Calculated properties

Zr₂ScN₃ in Immm / r2SCAN / room-temperature resistivity: 13 μΩ·cm
VNb₃Mn₂O₁₂ in Pc / r2SCAN+U / principal component of the electric field gradient at the vanadium site: 4.33 ×10²¹ V/m² / EFG asymmetry (V): 0.38 / absolute value of the nuclear quadrupole coupling constant of vanadium: 5.44 MHz / highest zero-field quadrupole resonance frequency of the V nuclei: 1.15 MHz
AlN in P4₂/mnm, phosphorus substitutional on nitrogen / r2SCAN with HSE06 band edges (remark: further charges may be stable) / (+/0) CTL above the VBM: 1.20 eV / (+/0) CTL below the CBM: 4.00 eV
AlZnNi₃La in P2/m / r2SCAN / heat of formation: -0.4 eV/atom